First-principles data

hexagonal intermetallic Mg$_3$In [P6$_3$/mmc]
functional: WC
N(E) within ~0.4 eV of E$_F$: 0.413 states/eV per atom

rock-salt NbC
functional: DFT-PBE
remark: doubtful
N(E) within ~0.4 eV of E$_F$: 0.369 states/eV per atom

rhombohedral Si$_3$C$_2$ [R$\bar{3}$m]
functional: DFT-PBE
N(E) within ~0.4 eV of E$_F$: 0.149 states/eV per atom

tetragonal Pt$_2$Si (platinum silicide) [I4/mmm], $\mathrm{Zn_{Si}}$ defect, 1 of 8 replaced
functional: DFT-PBE
remark: doubtful: the cell's symmetry or starting geometry may have kept it from a lower structure
N(E) within ~0.4 eV of E$_F$: 0.290 states/eV per atom

cubic intermetallic Li$_3$Ca [Pm$\bar{3}$m]
functional: DFT (r2SCAN)
N(E) within ~0.4 eV of E$_F$: 0.675 states/eV per atom

Ga<sub>2</sub>AlInN<sub>2</sub>As<sub>2</sub> [P3m1], 2 + 2 superlattice
functional: DFT-PBE
N(E) within ~0.4 eV of E$_F$: 0.215 states/eV per atom

NaCl-type HfC
functional: DFT-PBEsol
N(E) within ~0.4 eV of E$_F$: 0.145 states/eV per atom
polycrystalline shear modulus in the Voigt-Reuss-Hill approximation: 192.7 GPa
Hill Young's modulus E$_H$: 462.0 GPa
elastic stiffness c11: 550.5 GPa
elastic stiffness c12: 108.2 GPa
elastic stiffness c44: 175.8 GPa
observed: shear modulus 193 GPa (polycrystal, 298 K, C/Hf 0.967, adjusted to zero porosity), Young's modulus 424.4 GPa (NaCl type, 298 K, sample density 11.94 g/cm3, not fully dense), C11 500 GPa (B1 NaCl, 298 K), C12 114 GPa (B1 NaCl, 298 K), C44 180 GPa (B1 NaCl, 298 K)

orthorhombic TaWMoN$_3$ (tantalum tungsten molybdenum nitride) [Pmn2$_1$]
functional: LAK
N(E) within ~0.4 eV of E$_F$: 0.435 states/eV per atom

pyrite-type PtSb2 [Pa-3]
functional: DFT (r2SCAN)
N(E) within ~0.4 eV of E$_F$: 0.129 states/eV per atom

Nb1 Te4 W1, neutral niobium-on-tellurium antisite (Nb_Te) (next to 2 Nb and 1 W) in a sheet, simulation box of 36 atoms
functional: DFT-PBEsol
N(E) within ~0.4 eV of E$_F$: 0.484 states/eV per atom

B2 AlIr
functional: DFT (r2SCAN)
remark: doubtful
N(E) within ~0.4 eV of E$_F$: 0.221 states/eV per atom

hexagonal ZrNbN$_2$ (zirconium niobium nitride) [P$\bar{6}$m2]
functional: DFT-PBE
N(E) within ~0.4 eV of E$_F$: 0.376 states/eV per atom